Calculations on WRh2Pd (Pmmn) with r²SCAN yield an electron occupation of the 5d subshell per tungsten atom of 4.7, an EF-referenced center of mass of the occupied W 5d partial DOS of -3.33 eV, an electron occupation of the 4d subshell per rhodium atom of 8.2, an EF-referenced center of mass of the occupied Rh 4d partial DOS of -3.14 eV, an electron occupation of the 4d subshell per palladium atom of 9.1 and an EF-referenced center of mass of the occupied Pd 4d partial DOS of -3.91 eV.
Calculations on C14H17N3O2 (C2) with r²SCAN+rVV10 yield an electron occupation of the 2p subshell per carbon atom of 2.9, an occupied C 2p band centre relative to the VBM of -4.80 eV, an electron occupation of the 1s subshell per hydrogen atom of 0.7, an occupied H 1s band centre relative to the VBM of -5.20 eV, an electron occupation of the 2p subshell per oxygen atom of 4.6 and an occupied O 2p band centre relative to the VBM of -3.77 eV.
Calculations on monoclinic KSnBrF2 (P2_1/m) with r²SCAN+rVV10 yield an electron occupation of the 4p subshell per bromine atom of 5.6, an occupied Br 4p band centre relative to the VBM of -1.29 eV, an electron occupation of the 2p subshell per fluorine atom of 5.6 and an occupied F 2p band centre relative to the VBM of -4.27 eV.
Calculations on tetragonal La2Ni3GaGe4 (lanthanum nickel gallium germanide) (P-4m2) with r²SCAN yield an electron occupation of the 4p subshell per germanium atom of 2.9 and an EF-referenced center of mass of the occupied Ge 4p partial DOS of -3.32 eV.
With r²SCAN, we obtain for monoclinic LiScOS (P2_1/c) an electron occupation of the 3d subshell per scandium atom of 1.4, an occupied Sc 3d band centre relative to the VBM of -2.77 eV, an electron occupation of the 2p subshell per oxygen atom of 5.0, an occupied O 2p band centre relative to the VBM of -2.87 eV, an electron occupation of the 3p subshell per sulfur atom of 5.1 and an occupied S 3p band centre relative to the VBM of -1.55 eV.
Calculations on orthorhombic V-Rh-Ir compound VRhIr4 (Cmmm) with r²SCAN yield an electron occupation of the 3d subshell per vanadium atom of 3.8, an EF-referenced center of mass of the occupied V 3d partial DOS of -2.55 eV, an electron occupation of the 4d subshell per rhodium atom of 8.1, an EF-referenced center of mass of the occupied Rh 4d partial DOS of -3.49 eV, an electron occupation of the 5d subshell per iridium atom of 7.9 and an EF-referenced center of mass of the occupied Ir 5d partial DOS of -3.66 eV.
Calculations on monoclinic Ni-Au-Zn compound NiAu2Zn2 (C2/m) with r²SCAN yield an electron occupation of the 3d subshell per nickel atom of 9.1, an EF-referenced center of mass of the occupied Ni 3d partial DOS of -1.15 eV, an electron occupation of the 5d subshell per gold atom of 9.8, an EF-referenced center of mass of the occupied Au 5d partial DOS of -5.05 eV, an electron occupation of the 3d subshell per zinc atom of 10 and an EF-referenced center of mass of the occupied Zn 3d partial DOS of -7.64 eV.
With r²SCAN, we obtain for tetragonal Mn2IrSi (manganese iridium silicide) (I-4m2) an electron occupation of the 3d subshell per manganese atom of 5.7, an EF-referenced center of mass of the occupied Mn 3d partial DOS of -3.23 eV, an electron occupation of the 5d subshell per iridium atom of 8.2, an EF-referenced center of mass of the occupied Ir 5d partial DOS of -3.81 eV, an electron occupation of the 3p subshell per silicon atom of 3.2 and an EF-referenced center of mass of the occupied Si 3p partial DOS of -4.95 eV.
With r²SCAN, we obtain for tetragonal Ca2CoPt4Ge3 (calcium cobalt platinum germanide) (P-4m2) an electron occupation of the 4p subshell per germanium atom of 3.1 and an EF-referenced center of mass of the occupied Ge 4p partial DOS of -3.97 eV.
Calculations on monoclinic NaMnP2O7 (P2_1) with r²SCAN+U yield an electron occupation of the 3d subshell per manganese atom of 4.8, an occupied Mn 3d band centre relative to the VBM of -3.61 eV, an electron occupation of the 3p subshell per phosphorus atom of 1.1, an occupied P 3p band centre relative to the VBM of -5.91 eV, an electron occupation of the 2p subshell per oxygen atom of 5.1 and an occupied O 2p band centre relative to the VBM of -3.59 eV.
With r²SCAN, we obtain for monoclinic Y-Fe compound Y5Fe2 (C2/c) an electron occupation of the 4d subshell per yttrium atom of 2.1, an EF-referenced center of mass of the occupied Y 4d partial DOS of -1.28 eV, an electron occupation of the 3d subshell per iron atom of 6.8 and an EF-referenced center of mass of the occupied Fe 3d partial DOS of -2.13 eV.
Calculations on monoclinic Pd2O2F3 (C2/c) with r²SCAN yield an electron occupation of the 4d subshell per palladium atom of 7.9, an EF-referenced center of mass of the occupied Pd 4d partial DOS of -3.97 eV, an electron occupation of the 2p subshell per oxygen atom of 4.7, an EF-referenced center of mass of the occupied O 2p partial DOS of -4.26 eV, an electron occupation of the 2p subshell per fluorine atom of 5.5 and an EF-referenced center of mass of the occupied F 2p partial DOS of -4.44 eV.
Calculations on orthorhombic CuNiSbS4 (Imma) with r²SCAN yield an electron occupation of the 3d subshell per copper atom of 9.7, an occupied Cu 3d band centre relative to the VBM of -2.13 eV, an electron occupation of the 3d subshell per nickel atom of 8.5, an occupied Ni 3d band centre relative to the VBM of -2.55 eV, an electron occupation of the 5s subshell per antimony atom of 1.5 and an occupied Sb 5s band centre relative to the VBM of -10.66 eV.
Calculations on monoclinic Rh-Pt compound Rh3Pt (C2/m) with r²SCAN yield an electron occupation of the 4d subshell per rhodium atom of 8.1, an EF-referenced center of mass of the occupied Rh 4d partial DOS of -3.02 eV, an electron occupation of the 5d subshell per platinum atom of 8.8 and an EF-referenced center of mass of the occupied Pt 5d partial DOS of -4.02 eV.
With r²SCAN, we obtain for monoclinic NaSr2GaP3 (sodium strontium gallium phosphide) (C2/m) an electron occupation of the 4s subshell per gallium atom of 1.0, an occupied Ga 4s band centre relative to the VBM of -7.69 eV, an electron occupation of the 4p subshell per gallium atom of 2.0, an electron occupation of the 3p subshell per phosphorus atom of 4.4 and an occupied P 3p band centre relative to the VBM of -2.33 eV.
Calculations on Sr2Ag4AlSn3 (P-4m2) with r²SCAN yield an electron occupation of the 5p subshell per tin atom of 3.4 and an EF-referenced center of mass of the occupied Sn 5p partial DOS of -2.35 eV.